First-principles data

HSE gives interstitial H in MgZnO2 in P3m1 a (+1/0) charge transition level above the VBM of 3.46 eV and a (+1/0) charge transition level below the CBM of 0.08 eV.